Crystal	Symmetry	Theory	Maximum p-type thermoelectric figure of merit at 600 K (κL scaled from 300 K)
orthorhombic Cu2SiS3	Cmc2_1	derived from AMSET without the carriers' screening of phonons (r²SCAN's bands fitted to HSE06's, with spin-orbit coupling), and from the phonons' Boltzmann equation (r²SCAN+rVV10)	0.25